{"compound": "titanium niobium germanide Ti2NbGe6", "space_group": "#21", "system": "(001) facet, 6.7 Å thick", "method": "PBEsol+DMFT", "electronic heat capacity coefficient γ [mJ/(mol K²)]": 21.474}
{"compound": "PtCu3", "space_group": "Cmmm", "method": "DFT (PBEsol)", "lowest optical phonon at the zone centre (negative if imaginary) [cm⁻¹]": 79.24, "mean linear thermal expansion coefficient at 300 K [10⁻⁶/K]": 11.48, "mean Grüneisen parameter at 300 K": 2.120, "heat capacity at constant pressure at 300 K [J/(mol K)]": 97.64, "entropy at 298.15 K [J/(mol K)]": 136.92}
{"compound": "lanthanum fluoride selenide (LaSeF)", "space_group": "#187", "method": "DFT (PBEsol)", "entropy at 298.15 K [J/(mol K)]": 99.63}
{"compound": "tin iridium selenide SnIrSe4", "space_group": "#12", "method": "r²SCAN+rVV10", "energy above hull [meV/atom]": 45, "cohesive energy [eV/atom]": 4.03, "states at Fermi level [per eV per atom]": 0.63, "unenhanced Sommerfeld coefficient [mJ/(mol K²)]": 9.00, "density [g/cm³]": 7.48, "formation energy with spin-orbit coupling [eV/atom]": -0.387}